Calculated properties

| Crystal | Space group | Functional | Result |
|---|---|---|---|
| TiCu4Ag intermetallic | F-43m, #216 | DFT-r2SCAN | conventional cell volume 315.8 Å³; number of atoms in the cell 24 |
| Ta8Pt | Fmmm | EAM (force field) | cell volume 645.2 Å³; number of formula units Z 4; volume per atom 17.92 Å³ |